compound; symmetry; theory; result
cubic perovskite CsCaBr3; Pm-3m; r²SCAN+D3; "conventional cell volume 182.2 Å³; number of atoms in the cell 5"
GaBN2; No. 160; DFT-r2SCAN; "conventional cell volume (hexagonal axes) 103.7 Å³; number of formula units Z 3"
ZrCl2I2; No. 15; HSE06+D3; conventional cell volume (20 atoms) 741.3 Å³
MgGaAt5; No. 12; r²SCAN+rVV10; "conventional cell volume 3426 Å³; number of atoms in the cell 84; volume per atom 40.79 Å³"
PdInBi3; No. 12; r²SCAN+rVV10; "conventional cell volume (20 atoms) 546.0 Å³; volume per atom 27.30 Å³"
LuGa2AlO6; No. 8; PET-OMAD-S (machine-learned potential); "conventional cell volume (Z = 2) 228.2 Å³; volume per atom 11.41 Å³"
Na2Ga2S3; C2/m; r²SCAN+rVV10; "conventional cell volume (Z = 4) 585.2 Å³; volume per atom 20.90 Å³"
Pb2MgF6; No. 41; DFT-r2SCAN; "conventional cell volume 495.4 Å³; number of formula units Z 4"
Cu2Al; No. 189; DFT-r2SCAN; conventional cell volume (9 atoms) 112.3 Å³
Li5Bi; No. 155; SevenNet-l3i5 (machine-learned potential); "conventional cell volume (hexagonal axes) 366.0 Å³; number of atoms in the cell 18"
FrScSe2; No. 194; DFT-r2SCAN; conventional cell volume (8 atoms) 240.6 Å³
Sc5GeTe5; C2/m; r²SCAN+rVV10; "conventional cell volume 576.8 Å³; number of formula units Z 2"
Ca5Mn8O13; No. 160; r²SCAN+U; "conventional cell volume (hexagonal axes, 78 atoms) 932.9 Å³; volume per atom 11.96 Å³"
CdCu; No. 123; PET-OMAD-S (machine-learned potential); conventional cell volume (2 atoms) 30.61 Å³
Li3LaBi2; No. 164; DFT-r2SCAN; "conventional cell volume 147.5 Å³; number of formula units Z 1"
YAl3N4; Cmmm; SevenNet-l3i5 (machine-learned potential); "conventional cell volume 160.1 Å³; number of formula units Z 2"
CsRbNa2Se2; No. 99; DFT-PBEsol; "conventional cell volume 189.4 Å³; number of formula units Z 1"
Ta6MoW4Ni; Imm2; BEEF-vdW; conventional cell volume (Z = 2) 402.3 Å³
K4Dy3BiS8; No. 166; DFT-r2SCAN; "conventional cell volume (hexagonal axes) 1255 Å³; number of atoms in the cell 48; volume per atom 26.14 Å³"
CsH2I; No. 59; PET-MAD-S 1.6+D3(BJ) (machine-learned potential); "conventional cell volume 244.2 Å³; number of atoms in the cell 8"
KMgBr3; No. 148; DFT-r2SCAN; "conventional cell volume (hexagonal axes) 955.8 Å³; number of formula units Z 6"
Ni3In2Sn; No. 191; DFT-r2SCAN; conventional cell volume (6 atoms) 101.8 Å³
Au3In; No. 221; DFT-PBEsol; conventional cell volume (4 atoms) 71.64 Å³
ordered Hf0.5Zr0.5VGe; No. 107; HISS; "conventional cell volume 196.8 Å³; number of atoms in the cell 12"
Nb6SnPb; No. 200; DFT-r2SCAN; "conventional cell volume 151.1 Å³; number of atoms in the cell 8"
thorium oxide selenide; No. 129; r²SCAN+rVV10; conventional cell volume (6 atoms) 114.1 Å³
C23H16; No. 2; r²SCAN+rVV10; conventional cell volume (78 atoms) 723.1 Å³
ordered Sc2Hf1.5Ti0.5Ir3; No. 8; DFT-r2SCAN; "conventional cell volume 521.5 Å³; number of atoms in the cell 28"
ordered HfTa0.5Nb0.5Si0.25Ge0.75; No. 5; PET-OMat-S (machine-learned potential); conventional cell volume (24 atoms) 439.8 Å³
Ru2GaAl3; No. 99; r²SCAN+rVV10; "conventional cell volume 81.96 Å³; number of formula units Z 1"
Fr8I3Br4; C2/m; r²SCAN+rVV10; "conventional cell volume 1754 Å³; number of formula units Z 2"
AgIn5Se8; No. 216; DFT-r2SCAN; conventional cell volume (56 atoms) 1487 Å³